DFT results

Zr4CN3 (Pmmm) was studied in PBEsol, where its heat of formation equals -1.7 eV per atom.
Within LDA, In2BAs2Sb (Imm2) is found to have a heat of formation of 0.0 eV per atom.
Within r2SCAN, NdP5 (P2_1/m) is found to have a heat of formation of -0.7 eV per atom.
Within r2SCAN, ZnCu3 (P6_3/mmc) is found to have a heat of formation of -0.1 eV per atom. Measurements on ZnCu3 (phase not stated) find a formation enthalpy of -30.1 kJ/mol (298 K).
La2Co2Sn (R-3m) was studied in PBEsol, where its heat of formation equals -0.2 eV per atom.
Mo3W2Ta3 (Pmmm) was studied in MACE-MPA-0 (machine-learned potential), where its heat of formation equals -0.1 eV per atom.
Within r2SCAN+rVV10, PaBaTlS4 (I4mm) is found to have a heat of formation of -1.7 eV per atom.
BaLaRu2Ge2 (P4mm) was studied in r2SCAN, where its heat of formation equals -0.6 eV per atom.
AcCuIO6 (C2) was studied in r2SCAN, where its heat of formation equals -1.5 eV per atom.
Zr2Cr15Zn47N64 (Cm) was studied in r2SCAN, where its heat of formation equals -0.3 eV per atom.
Within r2SCAN, SnSrBa (Pnma) is found to have a heat of formation of -0.7 eV per atom.
Within optB88-vdW, SnPt2Au (P4/mmm) is found to have a heat of formation of -0.2 eV per atom.
ZnRbAs (P6_3/mmc) was studied in vdW-DF-cx, where its heat of formation equals -0.5 eV per atom.
Within r2SCAN+rVV10, Mg2CaCs3Br9 (P-3m1) is found to have a heat of formation of -2.0 eV per atom.
Ag2AcBSeS3 (P1) was studied in HSE06 (remark: doubtful), where its heat of formation equals -1.0 eV per atom.
Sn2HfSSe5 (P3m1) was studied in rev-vdW-DF2, where its heat of formation equals -0.7 eV per atom.
Within r2SCAN+rVV10, YSr5Te6 (C2/m) is found to have a heat of formation of -1.9 eV per atom.
Al2IrOs (Fm-3m) was studied in r2SCAN, where its heat of formation equals -0.8 eV per atom.
SnCdNa2S4 (C2) was studied in vdW-DF-cx (remark: it relaxed far from the starting structure), where its heat of formation equals -0.8 eV per atom.
P4S6 (P2_1/c) was studied in r2SCAN+rVV10, where its heat of formation equals -0.2 eV per atom. Measurements on P2S3 (phase not stated) find a formation enthalpy of -19.2 kcal/mol (relative to white phosphorus).
Within r2SCAN+U, Cr3Ta8O24 (Imm2) is found to have a heat of formation of -2.9 eV per atom.
BSe (R-3m) was studied in r2SCAN+rVV10, where its heat of formation equals -0.2 eV per atom.
Within SOGGA, Zn5Au2Ir (I4/mmm) (remark: doubtful: it includes the strain energy of another functional's geometry) is found to have a heat of formation of -0.2 eV per atom.
Rh9Sc2Y (R-3m) was studied in r2SCAN, where its heat of formation equals -0.6 eV per atom.